Within r2SCAN+rVV10, BeCdSn2As4 (I-42m, #121) is found to have a constant-volume heat capacity at 50 K of 63.2 J/(mol K), a constant-volume heat capacity at 100 K of 120.0 J/(mol K), a constant-volume heat capacity at 200 K of 166.4 J/(mol K), a constant-volume heat capacity at 298 K of 182.4 J/(mol K), a constant-volume heat capacity at 600 K of 194.4 J/(mol K) and a constant-volume heat capacity at 1000 K of 197.6 J/(mol K). Within r²SCAN, W3Mn3C (Fd-3m, #227) is found to have a constant-volume heat capacity at 50 K of 35.7 J/(mol K), a constant-volume heat capacity at 100 K of 88.9 J/(mol K), a constant-volume heat capacity at 200 K of 133.7 J/(mol K), a constant-volume heat capacity at 298 K of 150.5 J/(mol K), a constant-volume heat capacity at 600 K of 167.3 J/(mol K) and a constant-volume heat capacity at 1000 K of 171.5 J/(mol K).